Computed values

AlDy₂ [Pnma, orthorhombic]; r2SCAN; colour CIELAB (L*) 78; colour CIELAB (a*) -2; colour CIELAB (b*) 4; colour CIELAB (C*) 5
Sr2MgIn3 [Cm]; r2SCAN; colour CIELAB (L*) 82; colour CIELAB (a*) 1; colour CIELAB (b*) 0.00; colour CIELAB (C*) 1
PdRh2Te6 [P-31m]; r2SCAN+rVV10; colour CIELAB (L*) 81; colour CIELAB (a*) 1; colour CIELAB (b*) 0.00; colour CIELAB (C*) 1
Sr3ZnAl3 [C2/m]; r2SCAN; colour CIELAB (L*) 77; colour CIELAB (a*) 0.00; colour CIELAB (b*) 2; colour CIELAB (C*) 2
Zr₆As₂N [C2/m, monoclinic]; r2SCAN; colour CIELAB (L*) 77; colour CIELAB (a*) 0.00; colour CIELAB (b*) 2; colour CIELAB (C*) 2
Ga₂AgPtSr [P4/nmm, tetragonal]; r2SCAN; colour CIELAB (L*) 85; colour CIELAB (a*) 1; colour CIELAB (b*) 1; colour CIELAB (C*) 2
AlZn₂Sr₂ [Immm, orthorhombic]; r2SCAN; colour CIELAB (L*) 84; colour CIELAB (a*) -3; colour CIELAB (b*) 8; colour CIELAB (C*) 9
Y2MnPdC [P4/mmm]; r2SCAN; colour CIELAB (L*) 71; colour CIELAB (a*) 6; colour CIELAB (b*) 3; colour CIELAB (C*) 7
IrRhCo₆ [P6̄m2, hexagonal]; r2SCAN; colour CIELAB (L*) 86; colour CIELAB (a*) -1; colour CIELAB (b*) -1; colour CIELAB (C*) 2
Sn₂Ni₂Ce [I4/mmm, tetragonal]; r2SCAN; colour CIELAB (L*) 67; colour CIELAB (a*) 5
Hf₄S [P2/c, monoclinic]; r2SCAN; colour CIELAB (L*) 78; colour CIELAB (a*) -2; colour CIELAB (b*) 4; colour CIELAB (C*) 5
Zr₅MgP₆ [C2/m, monoclinic]; r2SCAN; colour CIELAB (L*) 67; colour CIELAB (a*) -2; colour CIELAB (b*) -1; colour CIELAB (C*) 2